DFT results

We ran r²SCAN on rhombohedral Sr<sub>4</sub>Ni<sub>2</sub>O<sub>3</sub>(AsO<sub>4</sub>)<sub>2</sub> (R-3m) and found that its unit cell volume (hexagonal axes) is 753.0 Å³, its number of formula units Z is 3 and its volume per atom is 13.21 Å³.

When trigonal Sn<sub>2</sub>SSe<sub>2</sub>Te (P3m1) is calculated with PBE+D3(BJ), the cell volume V is 155.2 Å³, the number of formula units Z is 1 and the volume per atom is 25.86 Å³.

We ran LDA on rhombohedral Zr<sub>2</sub>ZnN (R-3m) and found that its cell volume (hexagonal axes) is 184.3 Å³ and its number of atoms in the cell is 12.

When tetragonal SrSn<sub>4</sub>S<sub>5</sub> (I4/m) is calculated with r2SCAN+rVV10, the unit cell volume (Z = 2) is 499.4 Å³.